Computed values

Compound; Symmetry; System; Method; Remark; Result; observed
non-crystalline zirconium yttrium tantalum oxide (Y/(Zr+Y+Ta) = 0.31, Ta/(Zr+Y+Ta) = 0.1); -; -; r2SCAN+rVV10; a learned potential made the glass; "electronic dielectric constant 4.44; static dielectric constant 23.6"; -
Ta₂O₅ (tantala); P2/m; -; r²SCAN; -; cohesive energy with spin-orbit coupling 7.24 eV/atom; Ta2O5 (rhombic): cohesive energy = 7.1745 eV per atom (0 K)
As₄NiPd₅; C2/m; -; r²SCAN; -; "nearest neighbours (Ni–As) 2.40 Å; nearest neighbours (Pd–As) 2.45 Å"; -
Ba₂Ga₇Pd; P-4m2; -; r²SCAN; -; volume 22.1 Å³/atom; -
PrDyYb2S6; P21/m; -; r2SCAN+rVV10; -; states at the Fermi level 0.48 per eV per atom; -
non-crystalline S-Sb-Te-Ag (33 at.% Sb, 17 at.% Te and 11 at.% Ag, balance S); -; -; r2SCAN+rVV10; a learned potential made the glass; density 5.07 g/cm³; -
Al₂Au₈Pd; C2/m; -; r²SCAN; -; states at the Fermi level 0.29 per eV per atom; -
Rb2IF; P4/nmm; -; r2SCAN+rVV10 shifted to the HSE06 gap; -; "onset of direct absorption at 1 per μm 5.25 eV; theoretical onset above band gap 0.02 eV; onset of direct absorption at 10 per μm 5.87 eV; direct absorption at 589 nm 0.00 per μm; efficiency of an ideal solar cell 0.5 μm thick by direct absorption 0.0 %"; -
non-crystalline silicon aluminum strontium oxide (Al/(Si+Al+Sr) = 0.15, Sr/(Si+Al+Sr) = 0.12); -; -; r2SCAN+rVV10; a learned potential made the glass; "electronic dielectric constant 2.37; static dielectric constant 5.77"; -
MgN₄Sc₃; Pm-3m; -; r²SCAN; -; "root-mean-square Fermi velocity 3.08 10⁵ m/s; plasma frequency along a 3.19 eV; plasma frequency along b 3.19 eV; plasma frequency along c 3.19 eV"; -
C₁₁H₁₆O₃; C222₁; -; r2SCAN+rVV10 shifted to the HSE06 gap; -; "onset of direct absorption at 1 per μm 7.70 eV; theoretical onset above band gap 0.03 eV; onset of direct absorption at 10 per μm 8.33 eV; direct absorption at 589 nm 0.00 per μm; efficiency of an ideal solar cell 0.5 μm thick by direct absorption 0.0 %"; -
CrCuAl2; P4/mmm; Mn substituting for Cr, 1 in 8; r²SCAN; -; "lattice constant a 4.069 Å; lattice constant c 3.252 Å; mean distance from the doped site to its 12 nearest neighbours 2.692 Å; change in volume per atom 0.370 %"; -